Calculated properties

* tetradymite-type Sb$_2$SeTe$_2$: HSE06+SOC undoped thermopower at 600 K with ∇T along a -53 μV K⁻¹, Seebeck coefficient along c at zero doping and T = 600 K 138 μV K⁻¹, Seebeck coefficient along c at zero doping and T = 900 K 198 μV K⁻¹
* Pbam PbZrO3(001), distorted by relaxation, on I41/amd Mo2N(001): r²SCAN+rVV10 (remark: it rests on a soft mode; an idealized interface; this method failed its lab check) relaxed-ion inverse interface capacitance -0.1 m²/F, additional equivalent oxide thickness (EOT) including ionic relaxation 0.0 Å
* Cs6OBr4 (R-3c): r²SCAN+rVV10 calculated band gap E$_g$ 2.3 eV
* Rb$_2$Sn$_2$Te$_3$ (C2/c): r²SCAN+rVV10 principal EFG component V$_{zz}$ at the Rb site 2.25 ×10²¹ V/m², asymmetry parameter of the electric field gradient at Rb 0.34, absolute value of eQV_zz/h at the rubidium nucleus 7.26 MHz, highest nuclear quadrupole resonance frequency of rubidium 3.70 MHz, principal EFG component V$_{zz}$ at the Sn site -11.4 ×10²¹ V/m², asymmetry parameter of the electric field gradient at Sn 0.28
* GaTe$_3$Y$_4$ (Cmcm): r²SCAN D$_{calc}$ 6.01 g/cc, energy relative to competing phases 55 meV atom⁻¹, E$_{coh}$ 4.63 eV atom⁻¹, DOS at the Fermi level 0.55 per eV per atom
* AgCuMgY (F$\bar{4}$3m): r²SCAN volume 20 A^3/atom
* Cl$_6$CuNaTl (C2): r²SCAN+U+rVV10 principal EFG component V$_{zz}$ at the Cu site -17.8 ×10²¹ V/m², asymmetry parameter of the electric field gradient at Cu 0.01, absolute value of eQV_zz/h at the copper nucleus 94.5 MHz, highest nuclear quadrupole resonance frequency of copper 47.2 MHz
* Ag$_3$LiO$_6$Ru$_2$ (C2/m): PBEsol+U frequency ω of the strongest infrared-active mode 523 cm^-1, IR intensity of the most intense mode 2423 km/mol, ΣI_IR 7764 km/mol, largest ω$_{LO}$ among the polar modes 695 cm^-1
* Ba$_3$BiNaO$_6$ (R$\bar{3}$c): HSE electronic part of the relative permittivity (ε$_{el}$) 3.76, refractive index n 1.94, n$_{max}$ − n$_{min}$ 0.040, sub-bandgap reflectance 0.102, α$_e$ 21.8 Å³ per formula unit
* FeHfSb (F$\bar{4}$3m): r²SCAN shear modulus of elasticity 75 GPa, E 187 GPa
* Ga3AlP2Bi2 (No. 156): N12-SX calculated band gap E$_g$ 0.0 eV
* Hf$_3$Si$_2$/Si (100) Schottky junction, with interfacial Al: r²SCAN interfacial energy 1.09 J/m^2
* FeRu$_4$Ta$_5$ (P4/mmm): r²SCAN volume 16 A^3/atom
* Rh (111) in contact with TiO$_2$ (110) (brookite structure): r²SCAN+rVV10 with HSE06 band edges n-SBH 0.651 eV [experimental value: Rh on TiO2 (rutile): Schottky barrier for electrons 0 eV (n-type, in hydrogen atmosphere)]
* MnPt3 (I4/mmm): r²SCAN bulk modulus K 223 GPa
* MnO$_6$TaTi (P4$_2$nm): HSE highest Mn on-site moment magnitude within atom-centered spheres 3.37 μB
* O$_{12}$PuTa$_4$ (I4/mmm): r²SCAN electron effective mass m* 31.00 m₀
* AgAuInGaO4 (Pmma): HSE calculated direct gap E$_g$^dir 2.01 eV, calculated E$_{gap}$ with SO coupling 1.32 eV, D$_{calc}$ 8.56 g/cc, energy relative to competing phases 22 meV atom⁻¹
* wolframite-type InVO4 (P2/c), +3% biaxial strain in the (001) plane, other dimensions held: r²SCAN lowest zone-center optical phonon frequency (negative if imaginary) 56.51 cm^-1, orientationally averaged electronic relative permittivity ε$_r$,∞ 6.118, direction-averaged n(0) 2.473
* FeV$_2$W (P4/mmm): r²SCAN real part of the relative permittivity at 633 nm 1.2, optical dielectric constant (imaginary part, 633 nm) 33
* (001)-oriented K2NiF4-type O$_4$RuSr$_2$ surface, 19.0 Å thick film: SevenNet-0 (machine-learned potential) surface energy 0.6 J/m^2
* (0001)-oriented Mo$_4$V surface (R$\bar{3}$m), 17.9 Å thick film: vdW-DF3-opt2 (remark: doubtful: it includes the strain energy of another functional's geometry) surface energy 3.5 J/m^2
* β-Ta (P42/mnm): linear response in r²SCAN r2SCAN electron-phonon coupling strength 0.65 [experimental value: Ta (Im-3m): electron–phonon coupling constant 0.69 (empirical, from tunnelling, Tc and specific heat)]
* C$_3$NbTa$_5$ (P3m1): r²SCAN cell parameter a 3.114 Å, unit-cell edge length c 14.85 Å, D$_{calc}$ 13.76 g/cc, mean NN distance 2.189 Å
* C$_3$Hf$_4$S (P6$_3$/mmc): r²SCAN reflectance dip wavelength 490 nm, reflectance at the dip 29 %
* Al$_3$HfIr$_3$Mg$_3$Ti$_2$ (Imm2): LAK (remark: doubtful: it includes the strain energy of another functional's geometry) formation energy from the elements -0.8 eV atom⁻¹
* GaMnZn$_2$ (P4/mmm): r²SCAN bulk modulus K 91 GPa
* Sr2CuWO6 (I4/m), (100) surface, 5.4 Å film: DFT-LDA (remark: doubtful: it includes the strain energy of another functional's geometry) surface energy 1.2 J/m^2
* C$_3$Hf$_4$O (Cmmm): r²SCAN calculated band gap E$_g$ 0.0 eV
* PbSmInBr6 (P-31c): r²SCAN+rVV10 formation energy from the elements -1.4 eV atom⁻¹
* GeTe$_4$Zn$_2$ (I$\bar{4}$2m): r²SCAN+rVV10 specific heat capacity at constant volume c$_V$ (T = 298 K) 0.235 J/(g K)
* BInTaTi$_2$ (P4/mmm): GGA-PBEsol elastic modulus C$_{33}$ 358.0 GPa, elastic modulus C$_{44}$ 63.47 GPa, isotropically averaged Drude plasma energy 2.850 eV, ħω_p,ab 2.771 eV, Drude plasma energy ħω_p along the c axis 3.003 eV, direction-averaged ρλ 15.96 10⁻¹⁶ Ω m²